formula & space group & functional & result \\
\hline
La$_3$Ru$_2$Au & P4/mmm & r2SCAN meta-GGA & η of the EFG at Ru 0.00 \\
Zr$_6$FeRh$_5$ & Cmmm & r2SCAN meta-GGA & nearest-neighbour Zr–Fe distance 2.80 angstrom; nearest-neighbour Zr–Rh distance 2.81 angstrom \\
ZrV2Te4 & Cm & MACE-MPA-0 (machine-learned potential) & volume 25.4 Å³/atom \\
WCr2Ni9 & P4/mmm & r2SCAN meta-GGA & occupation n_5d per W atom 5.1; barycentre of the filled part of the W 5d band referenced to the Fermi energy -4.13 eV; occupation n_3d per Cr atom 5.1; barycentre of the filled part of the Cr 3d band referenced to the Fermi energy -2.25 eV; occupation n_3d per Ni atom 8.8; barycentre of the filled part of the Ni 3d band referenced to the Fermi energy -2.34 eV \\